According to r²SCAN+U+rVV10, Ni2ZrRuCl12 [P2/c] has a conventional cell volume (Z = 2) of 745.6 Å³.

According to PBE, InBP2 [R3m] has a conventional cell volume (hexagonal axes, 12 atoms) of 222.3 Å³.

According to r²SCAN, LiCuSc2Se4 [R3m] has a conventional cell volume (hexagonal axes) of 499.4 Å³ and a number of atoms in the cell of 24.

At the PET-OMat-S (machine-learned potential) level, MoAl3 [I4/mmm] shows a conventional cell volume (Z = 2) of 121.5 Å³.

At the PBEsol level, LiGaVS4 [Imma] shows a conventional cell volume (28 atoms) of 503.2 Å³.

According to PET-OMat-S (machine-learned potential), Au3CuIn [P3m1] has a conventional cell volume (Z = 1) of 99.61 Å³.

According to HSE06, SrPd2AsP3 [Imm2] has a conventional cell volume of 282.4 Å³ and a number of atoms in the cell of 14.

According to LDA, LaY2LuO6 [P3m1] has a conventional cell volume of 133.1 Å³, a number of formula units Z of 1 and a volume per atom of 13.31 Å³.